cotunnite-type CaH2 (Pnma): calculated and measured properties

Heat capacity at 300 K. Calculations give 38.7 J/(K mol CaH2) with GGA-PBEsol, 38.37 J/(K mol CaH2) with r²SCAN and 39 J/(K mol CaH2) with PET-OMAD-S (machine-learned potential). Measurements give 41 J/(mol K) (heat capacity, single crystal, 298 K) and 41 J/(mol K) (heat capacity, 298 K).

Entropy at 300 K. Calculations give 36.12 J/(K mol CaH2) with PET-OMAD-S (machine-learned potential), 35.1 J/(K mol CaH2) with r²SCAN and 35.13 J/(K mol CaH2) with GGA-PBEsol. Measurements give 41 J/(mol K) (standard entropy, 298 K), 41.4 J/(mol K) (standard entropy, 298.15 K), 41.8 J/(mol K) (standard entropy, 298 K) and 42 J/(mol K) (standard entropy, orthorhombic, 298 K).

Formation energy. Calculations give -0.663 eV/atom with PET-OMATPES (a learned potential that was trained on r2SCAN), at its own relaxed structure and not DFT's, -0.703 eV/atom with HSE06+D3, -0.643 eV/atom with MACE-MPA-0 (machine-learned potential), -0.722 eV/atom with vdW-DF2, -0.673 eV/atom with r²SCAN, -0.483 eV/atom with revPBE, -0.64 eV/atom with the RPA on formation and cohesion (on r2SCAN's orbitals), -0.749 eV/atom with DFT-LDA, -0.682 eV/atom with r2SCANh, -0.627 eV/atom with PBE0, -0.564 eV/atom with GGA-PBE, -0.623 eV/atom with GGA-PBEsol, -0.576 eV/atom with BEEF-vdW, with its ensemble's spread and -0.611 eV/atom with HSE. In the lab it is -188 kJ/mol, or -0.649 eV/atom (formation enthalpy, 298 K, calorimetry), -186.2 kJ/mol, or -0.6433 eV/atom (formation enthalpy, 298 K), -189 kJ/mol, or -0.653 eV/atom (formation enthalpy, 298.15 K) and -182 kJ/mol, or -0.629 eV/atom (formation enthalpy, from hydrogen-saturated metal and H2 gas, van't Hoff plot).